Simulation summary

r2SCAN+U gives NiVF₆ (P1̄, triclinic) a mean on-site interatomic force constant (IFC) for Ni of 220 N/m, a mean on-site interatomic force constant (IFC) for V of 536 N/m and a mean on-site interatomic force constant (IFC) for F of 141 N/m.
DFT (r2SCAN) gives NaCa₂Al₂(PO₄)₂(OH)F₄·2H₂O (P2₁/m, monoclinic) a mean on-site interatomic force constant (IFC) for F of 144 N/m.